First-principles data

With PBEsol, we obtain for Sn7Ge (#215) a Cp at 300 K of 193.44 J/(mol K) and a S(298.15 K) of 344.24 J/(mol K).

With LDA, we obtain for rock-salt barium oxide (BaO) (#225) (at 6 GPa) a Cp at 300 K of 46.52 J/(mol K) and a S(298.15 K) of 66.70 J/(mol K). In experiments on BaO (Fm-3m) at ambient pressure, the heat capacity is 47.3 J/(mol K) (298.15 K) and the standard entropy is 70.42 J/(mol K) (298 K).